Simulation summary

Within PBE0, Ag2In4BiSbTe4 [C222] is found to have a volume of the conventional unit cell (24 atoms) of 837.3 Å³.

Within PBE, Li2IrGa [F-43m] is found to have a unit cell volume (Z = 4) of 214.8 Å³.

Mn2HgGe [Pmmm] was studied in PBE, where its volume of the unit cell equals 63.22 Å³, its number of atoms in the cell equals 4 and its volume per atom equals 15.80 Å³.

Sr3Hg9TeS11 [P1] was studied in r2SCAN+rVV10, where its unit cell volume (Z = 1) equals 626.2 Å³.

Within r2SCAN, HgGa2Se2 [C2/m] is found to have a volume of the unit cell (10 atoms) of 276.7 Å³.

Ti8Si [I4/mmm] was studied in r2SCAN, where its unit cell volume (Z = 2) equals 296.3 Å³.

Within PBE+D3, Bi4Se3S2Te [Cm] is found to have a unit cell volume of 582.2 Å³ and a number of atoms in the cell of 20.

Rb2TlAlF6 [Fm-3m] was studied in r2SCAN0, where its unit cell volume equals 692.4 Å³ and its number of atoms in the cell equals 40.